Computed values

Within PBEsol, Cd₃SSe₂ in P6₃mc is found to have a conventional cell volume of 323.4 Å³ and a number of atoms in the cell of 12.

Cs2HfCl2I4 in C2/m was studied in r²SCAN, where its conventional cell volume equals 741.0 Å³ and its number of atoms in the cell equals 18.

HfZr₃CN₃ in Amm2 was studied in r²SCAN, where its conventional cell volume equals 195.1 Å³, its number of atoms in the cell equals 16 and its volume per atom equals 12.19 Å³.

Within r²SCAN+U, Sr2AgFeO6 in I4/m is found to have a conventional cell volume of 244.2 Å³, a number of formula units Z of 2 and a volume per atom of 12.21 Å³.

Within BEEF-vdW, Sr₂Pd₆Cu₃Ag intermetallic in P-6m2 is found to have a conventional cell volume (Z = 1) of 230.1 Å³.

Within PBEsol, HfZrO4 in Pc is found to have a conventional cell volume of 133.4 Å³ and a number of atoms in the cell of 12.

InSbSe₄ in C2/m was studied in PBEsol, where its conventional cell volume (12 atoms) equals 291.5 Å³.

Within HSE06+D3, tungsten sulfide (WS₂) in P6₃/mmc is found to have a conventional cell volume (Z = 2) of 100.5 Å³.